First-principles data

| Crystal | Space group | Functional | Result |
|---|---|---|---|
| SnAsO4F | Pnma, no. 62 | r2SCAN meta-GGA | m*_h,b 1.9 m_e; hole effective mass along the c axis 5.4 m_e; m_h* along a 13 m_e |
| Tl2CaSe2O6 | C2/m, no. 12 | r²SCAN+rVV10 | effective mass of holes at 2° to the ab-plane normal 0.78 m_e; m*_h,b 2.0 m_e; hole mass 2° off the a-axis 5.0 m_e |
| In2CaTe4 | I-4, no. 82 | r²SCAN+rVV10 | ab-plane hole mass 1.6 m_e; hole effective mass along the c axis 1.9 m_e |
| ZnRbIBr2 | P2_1/m, no. 11 | r²SCAN+rVV10 | hole mass 4° off the a-axis 2.0 m_e; m*_h,b 4.3 m_e; effective mass of holes at 4° to the ab-plane normal 7.7 m_e |
| Pt2TlSe3 | P-3m1, no. 164 | r2SCAN meta-GGA | ab-plane hole mass 0.63 m_e; hole effective mass along the c axis 0.18 m_e |
| V3SbP6O24 | P1, no. 1 | r2SCAN meta-GGA | hole mass m_h at 13 degrees from [1−1−1] 7.6 m_e; hole mass m_h at 22 degrees from [11−1] 16 m_e |
| GaInZnTe4 | I-4, no. 82 | r²SCAN+rVV10 | ab-plane hole mass 0.53 m_e; hole effective mass along the c axis 0.58 m_e |
| TlMgScCl6 | P-31c | r²SCAN+rVV10 | ab-plane hole mass 1.1 m_e; hole effective mass along the c axis 0.59 m_e |
| C10H18N8S2 | C2/c | r²SCAN+rVV10 | effective mass of holes at 15° to the ab-plane normal 5.5 m_e; hole mass 15° off the a-axis 16 m_e; m*_h,b 21 m_e |
| U2PbSrO8 | R-3m, no. 166 | r2SCAN meta-GGA | ab-plane hole mass 1.2 m_e |
| YBrCl2 | C2/m, no. 12 | r²SCAN+rVV10 | hole mass m_h at 5 degrees from [101] 0.85 m_e; m*_h,b 3.1 m_e; hole effective mass along [10−1] 5.4 m_e |
| C7H5BF2O3 | P2_1/c, no. 14 | r²SCAN+rVV10 | hole mass 3° off the a-axis 1.5 m_e; effective mass of holes at 3° to the ab-plane normal 9.3 m_e; m*_h,b 11 m_e |